DFT results

DFT (r2SCAN) predicts that V2Mn4Ga3 [P-3m1, #164] has a number of electrons in occupied 4p states per Ga atom of 2.7 and an occupied Ga 4p band center relative to the Fermi level of -3.65 eV.
hybrid DFT (HSE06) predicts that a random alloy of CuAl0.367Sc0.633O2 [P63/mmc] has a calculated E_g of 3.58 eV.
hybrid DFT (HSE06) predicts that AgCuAsO4 [I-4, #82] (remark: doubtful: it relaxed to a cell whose proportions differ from the given one's by over 8%) has a volume per atom of 14.5 Å³ per atom.
DFT (r2SCAN) predicts that BiZrS2 [R-3m, #166] has a 6s-projected local density of states at the Fermi level per eV per bismuth atom of 0.024, a 6p-projected local density of states at the Fermi level per eV per bismuth atom of 0.59, a 4d-projected local density of states at the Fermi level per eV per zirconium atom of 0.96 and a 3p-projected local density of states at the Fermi level per eV per sulfur atom of 0.11.
r²SCAN+U+rVV10 predicts that (VO)2F4·3H2O [C2/c, #15] has a mean on-site force constant Φ_ii of V of 568 N/m, a mean on-site force constant Φ_ii of O of 466 N/m, a mean on-site force constant Φ_ii of H of 252 N/m and a mean on-site force constant Φ_ii of F of 137 N/m.
optB86b-vdW predicts that Ni3Ga [I4/mmm, #139] has a ⟨v_F⟩ of 1.852 10⁵ m/s.
r²SCAN+rVV10 predicts that Ca2SnGe5Se8 [Cmmm, #65] has a formation energy with respect to competing phases of 82 meV atom⁻¹ and a density of states at the Fermi energy of 0.01 per eV per atom.
DFT (r2SCAN) gives Ba2Pt6GeB [R-3m, #166] a volume-specific absorption cross-section σ_abs/V of a small sphere in H₂O (400–700 nm) of 19 μm²/μm³ and a volume-specific absorption cross-section σ_abs/V of a small sphere in H₂O (700–1350 nm) of 5.0 μm²/μm³.
DFT (r2SCAN) predicts that a (001)-oriented Nb2AuSn surface [I4/mmm, #139] (2 Nb termination above AuSn) has a work function φ of 4.94 eV.
r²SCAN+U predicts that Rb3Ca2UO6 [C2/m, #12] has an electron effective mass m* of 4.90 m0.
DFT (r2SCAN) predicts that Pd6As2Se [C2/m, #12] has an ε_2^inter(3 eV) of 11 and an ε_2^inter(5 eV) of 6.5.
DFT (r2SCAN) predicts that PZT 50/50 [R3, #146] has a hole effective mass in the ab plane of 0.94 m0 and a hole mass parallel to the c-axis of 1.1 m0.